We ran PET-OMat-S (machine-learned potential) on Sr3CaNi4C4 [I-42m] and found that its unit cell volume is 423.0 Å³ and its number of formula units Z is 2.

We ran PBEsol on H2CdGeO4 [No. 6] and found that its conventional cell volume is 71.10 Å³ and its number of formula units Z is 1.

When RbLi2AsBr6 [R-3] is calculated with PBEsol, the unit cell volume (hexagonal axes) is 944.3 Å³ and the number of formula units Z is 3.

We ran WC on KF3 [No. 166] and found that its volume of the conventional unit cell (hexagonal axes, Z = 3) is 179.2 Å³ and its volume per atom is 14.93 Å³.

We ran r²SCAN+D3(BJ) on ordered InSBr0.5I0.5 [No. 8] and found that its unit cell volume is 366.4 Å³ and its number of atoms in the cell is 12.

When Mn2Fe3Al4 [C2/m] is calculated with r2SCAN, the volume of the conventional unit cell is 464.0 Å³, the number of atoms in the cell is 36 and the volume per atom is 12.89 Å³.

We ran PBEsol on Ba3Zr2O7 [No. 139] and found that its unit cell volume (24 atoms) is 382.2 Å³.

We ran rev-vdW-DF2 on HfSiTe [No. 129] and found that its conventional cell volume is 131.6 Å³ and its number of formula units Z is 2.